Calculated properties

crystal & space group & case & method & result \\
\hline
CaAu₄Pt₂ & I4/mmm & - & WC & density of states within about 0.2 eV of the Fermi level 0.410 states/eV per atom \\
LaPt4Bi12 & Im-3 & - & r²SCAN+rVV10 & permittivity at 633 nm (ε1) -6.4; permittivity at 633 nm (ε2) 24 \\
Ca₂OsO₆ & P3̄ & on the lattice of Sr2OsO6 & r2SCAN meta-GGA & static dielectric constant 38.9 \\
Li₂NbO₃ & C2/m & - & r2SCAN meta-GGA & vibrational free energy (50 K) 68 meV/atom; vibrational free energy (100 K) 67 meV/atom; vibrational free energy (200 K) 60 meV/atom; vibrational free energy (298 K) 46 meV/atom; vibrational free energy (600 K) -34 meV/atom; vibrational free energy (1000 K) -194 meV/atom \\